formula & symmetry & method & result \\
\hline
L12 Mn3Ge & Pm-3m & r2SCAN meta-GGA & rms atomic displacement of manganese per Cartesian direction at 298 K 0.077 Å; rms atomic displacement of germanium per Cartesian direction at 298 K 0.075 Å \\
γ-titanium monohydride & P4₂/mmc, No. 131 & r2SCAN meta-GGA & rms atomic displacement of titanium per Cartesian direction at 298 K 0.081 Å; rms atomic displacement of hydrogen per Cartesian direction at 298 K 0.129 Å \\